trigonal Ge1 In1 O3 (space group P-31m) | ensemble Monte Carlo (on r²SCAN's valleys corrected by HSE06) | electron velocity roll-off from the peak field Ep to 2E_p 36 % | peak drift velocity vp of electrons 2.76 10⁷ cm/s | applied field needed to bring electrons to 90% of their highest drift velocity 220 kV/cm | electron mobility parallel to the electric field (Monte Carlo) 340 cm2/V·s | electric field at peak electron drift velocity 310 kV/cm | ensemble-averaged electron energy at a field strength of 100 kV/cm 0.068 eV
monoclinic ordered AgAlTe1.5Se0.5 (space group C2) | ensemble Monte Carlo (on r²SCAN's valleys corrected by HSE06) | electron velocity roll-off from the peak field Ep to 2E_p 28 % | peak drift velocity vp of electrons 1.65 10⁷ cm/s | applied field needed to bring electrons to 90% of their highest drift velocity 17 kV/cm | electron mobility parallel to the electric field (Monte Carlo) 1200 cm2/V·s | electric field at peak electron drift velocity 23 kV/cm | ensemble-averaged electron energy at a field strength of 100 kV/cm 0.645 eV